compound  space group  system  functional  remark  average electron effective mass [mₑ]
BiRu2O6  No. 162  -  r2SCAN  -  1.60
Li2AgInCl6  R3  -  r2SCAN  -  0.57
Y4SSe5  No. 12  -  r2SCAN  -  0.41
LaIrF6  No. 225  -  r2SCAN  -  1.90
Sr10Al2ClF25  Fd-3m  -  r2SCAN  -  0.51
LiYBr4  No. 10  -  r2SCAN+rVV10  -  1.00
2H-WSe2  P63/mmc  +2.25% shear strain between [1-100] and [11-20]  rev-vdW-DF2  doubtful  0.48
LiTl2SbSe4  No. 82  -  r2SCAN+rVV10  -  0.75
CoInGaO4  No. 74  -  r2SCAN+U  -  0.27
K2HgCdF6  No. 14  -  r2SCAN  -  0.54
Y2S2Te  I4/mmm  -  r2SCAN  -  0.28
Sr2YbRuO6  No. 14  -  r2SCAN  -  20.00